{"compound": "thallium hexafluorophosphate (TlPF6)", "space_group": "R-3m", "method": "r2SCAN with spin–orbit coupling", "SOC-induced valence-band spin splitting [meV]": 0.00, "k-linear spin-splitting coefficient of the valence band [eV Å]": 0.00, "spin splitting of the conduction band [meV]": 0.00, "conduction-band spin-splitting coefficient α [eV Å]": 0.00}
{"compound": "CaPt3Ga4", "space_group": "P4/mmm", "method": "r2SCAN", "average partial charge on calcium by Bader partitioning [e]": 1.47, "average partial charge on platinum by Bader partitioning [e]": -1.36, "average partial charge on gallium by Bader partitioning [e]": 0.65}
{"compound": "moganite (silica)", "system": "+0.8% equibiaxial strain in (010)", "method": "r2SCAN", "orientationally averaged effective hole mass (harmonic average) [m₀]": 3.120, "strain energy E_s [meV atom⁻¹]": 0.117, "average in-plane normal stress (+ tensile, − compressive) [GPa]": 0.687}
{"compound": "Ag3As2 (silver arsenide)", "space_group": "Pbcm", "method": "r2SCAN+rVV10", "total magnetic moment per atom [μ_B/atom]": 0.00}
{"compound": "YScTe2Se2", "space_group": "P21", "method": "r2SCAN", "mean atomic volume [Å3/atom]": 28.1}
{"compound": "Ge4Se9", "space_group": "Pca21", "system": "vacant Se site (Va_Se), Wyckoff site 4a, x = 0.15, y = 0.3, z = 0.09", "method": "r2SCAN+rVV10 with HSE06 band edges", "remark": "further charges may be stable", "spectral width of the emission at room temperature (h⁺ capture, initial q = -1) [eV]": 0.41}
{"compound": "Pd3Se4 (palladium selenide)", "space_group": "R-3m", "method": "r2SCAN", "formation enthalpy [eV/atom]": -0.15}
{"compound": "Cu3S2F2", "space_group": "P21/c", "method": "r2SCAN", "modulus of rigidity [GPa]": 17.5, "Young's modulus [GPa]": 47.5, "Poisson ratio (ν)": 0.36, "crystallographic density D_x [g/cm³]": 4.48, "bulk modulus (K) [GPa]": 41.1, "A_U": 5.8}
{"compound": "double perovskite Ca2ScSbO6", "system": "Sc-on-Ca antisite (Sc_Ca), in the growth limit that most favours this defect", "method": "r2SCAN with HSE06 band edges", "remark": "further charges may be stable", "E_form at the VBM (q = +1) [eV]": -2.46, "E_form at the VBM (q = -1) [eV]": 7.05}
{"compound": "calcium titanium phosphate (CaTi4(PO4)6)", "space_group": "R-3", "system": "p-type carriers", "method": "r2SCAN with spin–orbit coupling", "remark": "The holes are so heavy that they may hop rather than move in bands, which the calculation assumes", "thermoelectric power at room temperature and a carrier density of 1e+18 cm⁻³ [μV K⁻¹]": 796, "thermoelectric power at room temperature and a carrier density of 1e+19 cm⁻³ [μV K⁻¹]": 598, "thermoelectric power at room temperature and a carrier density of 1e+20 cm⁻³ [μV K⁻¹]": 399, "thermoelectric power at room temperature and a carrier density of 1e+21 cm⁻³ [μV K⁻¹]": 196}
{"compound": "TlTaV2O8", "space_group": "Pnma", "method": "r2SCAN", "E_above_hull [meV atom⁻¹]": 0.0, "cohesive energy (E_coh) [eV/atom]": 6.06, "crystallographic density D_x [g/cm³]": 5.41, "DFT+SOC formation energy [eV/atom]": -2.529}
{"compound": "LiY(CN2)2", "space_group": "Pbcn", "system": "p-type carriers", "method": "HSE06 with spin–orbit coupling", "thermoelectric power at room temperature and a carrier density of 1e+18 cm⁻³ [μV K⁻¹]": 613, "thermoelectric power at room temperature and a carrier density of 1e+19 cm⁻³ [μV K⁻¹]": 416, "thermoelectric power at room temperature and a carrier density of 1e+20 cm⁻³ [μV K⁻¹]": 230, "thermoelectric power at room temperature and a carrier density of 1e+21 cm⁻³ [μV K⁻¹]": 90}
{"compound": "Ca3Zn3Te2O12", "space_group": "Ia-3d", "method": "r2SCAN", "CBM effective mass [m₀]": 0.40}
{"compound": "CsCuCdO2 (cesium copper cadmium oxide)", "space_group": "P2/c", "method": "r2SCAN", "shortest Cu–O distance [Å]": 1.82, "shortest Cd–O distance [Å]": 2.26, "shortest Cs–O distance [Å]": 3.13}
{"compound": "CoSF (001) surface", "space_group": "P2/m", "system": "terminated by S over Co, from the bulk band edges", "method": "r2SCAN", "surface EA [eV]": 4.45}
{"compound": "YNb2O5N", "space_group": "P1", "method": "r2SCAN", "mean atoms-in-molecules (AIM) basin volume for Y [Å3]": 12.1, "mean atoms-in-molecules (AIM) basin volume for Nb [Å3]": 9.5, "mean atoms-in-molecules (AIM) basin volume for O [Å3]": 13.1, "mean atoms-in-molecules (AIM) basin volume for N [Å3]": 13.9}
{"compound": "Cs3KSnO4 (cesium potassium tin oxide)", "space_group": "P-1", "method": "Boltzmann equation in r2SCAN", "mean ratio of phonon line width to phonon frequency at room temperature (DFT-BTE, r2SCAN) [%]": 11.00}
{"compound": "In3AlP4", "space_group": "P-43m", "method": "r2SCAN+rVV10", "mean atomic volume [Å3/atom]": 24.1}
{"compound": "MgCd2Zn3S6 (magnesium cadmium zinc sulfide)", "space_group": "P3m1", "method": "SCAN0", "calculated energy band gap [eV]": 3.47}
{"compound": "ScB4As5", "space_group": "I-4", "method": "HSE06", "calculated lowest direct bandgap [eV]": 2.361, "orientationally averaged effective hole mass (harmonic average) [m₀]": 0.500}
{"compound": "rock-salt rubidium fluoride", "method": "LDA", "bulk modulus [GPa]": 38, "experiment": "bulk modulus 28.02 GPa (rock salt, single crystal, 300 K, adiabatic, ultrasonic pulse)"}
{"compound": "GaN/a-Zr0.8Al0.2O1.38N0.35 interface", "method": "dielectric-dependent PBE0", "remark": "a learned potential made the glass", "calculated E_g (insulator) [eV]": 4.418}
{"compound": "intermetallic La2AgAl", "space_group": "Pmm2", "method": "r2SCAN", "real permittivity ε′ at 633 nm": -6.1, "imaginary part of the dielectric function at 633 nm": 22}
{"compound": "Cu as an interstitial at the interface of C49-TiSi2(021) on Si(110)", "system": "1.19×10¹⁴ per cm²", "method": "r2SCAN", "remark": "another sort of site lies lower; the contact is strongly strained; an idealized interface; this method failed its lab check", "energy of segregation from the silicon interior to the interface [eV]": -1.94, "ΔE_seg from C49-TiSi2 [eV]": -1.46, "partitioning energy of the impurity between C49-TiSi2 and Si, referenced to bulk Si [eV]": -0.47}